Simulation summary

| Formula | Symmetry | Case | Theory | Remark | Result |
|---|---|---|---|---|---|
| Li₂HfO₃ | C2/c | Li self-interstitial, under the most favorable growth conditions for the defect | r²SCAN with HSE06 band edges | further charges may be stable | E_f(q = +1, EF = E_VBM) -3.53 eV; E_f(q = 0, EF = E_VBM) 1.94 eV |
| InO | I4/mmm | F incorporated on the O sublattice, under the most favorable growth conditions for the defect | r²SCAN with HSE06 band edges | - | E_f(q = +1, EF = E_VBM) -1.35 eV; E_f(q = 0, EF = E_VBM) 0.26 eV |
| ordered Mg₀.₅Cd₀.₅Te | Cm | H at an interstitial site, under the most favorable growth conditions for the defect | r²SCAN+rVV10 with HSE06 band edges | - | E_f(q = +1, EF = E_VBM) 0.95 eV; E_f(q = -1, EF = E_VBM) 3.30 eV |
| Sr₂NbN₃ | C2/c | C incorporated on the N sublattice, Wyckoff site 4e at 0, 0.59, 0.25, growth conditions giving the lowest defect formation energy | r²SCAN with HSE06 band edges | - | E_f(q = 0, EF = E_VBM) 1.91 eV; E_f(q = -1, EF = E_VBM) 2.82 eV |
| La2Ag2O2TeSe | P4mm | Sr on Ag's site, in the growth that favours it most | r²SCAN with HSE06 band edges | further charges may be stable | E_f(q = +1, EF = E_VBM) 1.57 eV; E_f(q = -1, EF = E_VBM) 5.21 eV |
| TiGeTe6 | C2/m | interstitial H, in the growth that favours it most | r²SCAN+rVV10 with HSE06 band edges | - | E_f(q = +1, EF = E_VBM) 1.28 eV; E_f(q = 0, EF = E_VBM) 1.82 eV; E_f(q = -1, EF = E_VBM) 2.08 eV |
| LaNbO4 | I41/a | La vacancy, in the growth that favours it most | r²SCAN with HSE06 band edges | further charges may be stable | E_f(q = +3, EF = E_VBM) 3.93 eV; E_f(q = +2, EF = E_VBM) 4.17 eV; E_f(q = +1, EF = E_VBM) 4.87 eV; E_f(q = -1, EF = E_VBM) 7.71 eV; E_f(q = -2, EF = E_VBM) 9.06 eV; E_f(q = -3, EF = E_VBM) 10.56 eV |
| ordered In₀.₂₅Al₀.₇₅As | P4̄3m | vacancy on the Al sublattice, under the most favorable growth conditions for the defect | r²SCAN with HSE06 band edges | - | E_f(q = -3, EF = E_VBM) 6.02 eV |
| polar orthorhombic ZrO₂ | - | Cl incorporated on the O sublattice, 4a site, fractional coordinates 0.13, 0.43, 0.36, growth limit where the defect forms most readily | r²SCAN with HSE06 band edges | further charges may be stable | E_f(q = +1, EF = E_VBM) -1.85 eV; E_f(q = 0, EF = E_VBM) 2.90 eV; E_f(q = -1, EF = E_VBM) 7.93 eV |
| W2SeS3 | Pm | F on Se's site, in the growth that favours it most | r²SCAN+rVV10 with HSE06 band edges | - | E_f(q = +1, EF = E_VBM) 1.01 eV; E_f(q = 0, EF = E_VBM) 1.80 eV; E_f(q = -1, EF = E_VBM) 3.03 eV |
| RbBaScSi3O9 | P21/c | K on Ba's site, in the growth that favours it most | r²SCAN with HSE06 band edges | further charges may be stable | E_f(q = 0, EF = E_VBM) 0.98 eV; E_f(q = -1, EF = E_VBM) 2.46 eV |
| BaAgScS3 | Pnma | Ag on Ba's site, in the growth that favours it most | r²SCAN with HSE06 band edges | - | E_f(q = +1, EF = E_VBM) 1.71 eV; E_f(q = 0, EF = E_VBM) 1.20 eV; E_f(q = -1, EF = E_VBM) 1.24 eV |
| Ag2SnTeS2 | Imm2 | N on S's site, in the growth that favours it most | r²SCAN+rVV10 with HSE06 band edges | - | E_f(q = +1, EF = E_VBM) 3.74 eV; E_f(q = 0, EF = E_VBM) 3.49 eV; E_f(q = -1, EF = E_VBM) 4.03 eV |
| SrCuSb | P6₃/mmc | Li incorporated on the Sr sublattice, under the most favorable growth conditions for the defect | r²SCAN+rVV10 with HSE06 band edges | - | E_f(q = 0, EF = E_VBM) 0.32 eV; E_f(q = -1, EF = E_VBM) 0.33 eV |
| LuNbO₄ | P2/c | F incorporated on the O sublattice, 4g site at (0.25, 0.07, 0.59), under growth conditions most favorable to the defect | r²SCAN with HSE06 band edges | further charges may be stable | E_f(q = +1, EF = E_VBM) -3.12 eV; E_f(q = 0, EF = E_VBM) 0.82 eV |
| Mg₅ZnO₆ | C2/m | Li incorporated on the Mg sublattice, 4g site at (0, 0.33, 0), under growth conditions most favorable to the defect | r²SCAN with HSE06 band edges | further charges may be stable | E_f(q = 0, EF = E_VBM) 1.02 eV; E_f(q = -1, EF = E_VBM) 2.15 eV |